Formula; Space group; Case; Method; Room-temperature resistivity [μΩ-cm]
BaBe2Pt3; #191; -; DFT-r2SCAN; 10.5
Mg3SrZn; #129; -; DFT-r2SCAN; 10.0
NiAs-type CuSn; -; biaxial ε∥ = -2.4%, (0001) plane; DFT-PBEsol; 5.1
BaNi2Ge; P63/mmc; -; DFT-r2SCAN; 20.7
CHfOTi; #123; at the lattice parameters of TiHfCN; DFT-PBEsol; 20.2
N2TiZr; #123; -; DFT-PBEsol; 19.5
PtBe; P4/mmm; -; DFT-r2SCAN; 5.8
LuPd2Au; P42/mmc; -; DFT-r2SCAN; 14.6